DFT results

La₃Sc₂Zn₃ (space group Immm) by r2SCAN -> E above hull 67 meV per atom, cohesive energy (E_coh) 3.26 eV/atom, DOS at the Fermi level 0.96 per eV per atom, Sommerfeld constant without mass enhancement 18.08 mJ/(mol K²), volumetric mass density 5.64 g cm⁻³
O₃RhTl₃ (space group P2₁/m) by r2SCAN+rVV10 -> E above hull 0.0 meV per atom, cohesive energy (E_coh) 3.84 eV/atom, DOS at the Fermi level 0.05 per eV per atom, Sommerfeld constant without mass enhancement 0.84 mJ/(mol K²), volumetric mass density 10.24 g cm⁻³, ΔHf (incl. SOC) -0.732 eV/atom
AuCCoSc₂ (space group P4/mmm) by r2SCAN -> E above hull 0.0 meV per atom, cohesive energy (E_coh) 5.39 eV/atom, DOS at the Fermi level 0.41 per eV per atom, Sommerfeld constant without mass enhancement 4.80 mJ/(mol K²), volumetric mass density 7.76 g cm⁻³, ΔHf (incl. SOC) -0.632 eV/atom
BiPd₆Se (space group R3̄m) by r2SCAN -> E above hull 94 meV per atom, cohesive energy (E_coh) 3.83 eV/atom, DOS at the Fermi level 0.56 per eV per atom, Sommerfeld constant without mass enhancement 10.64 mJ/(mol K²), volumetric mass density 11.61 g cm⁻³, ΔHf (incl. SOC) -0.117 eV/atom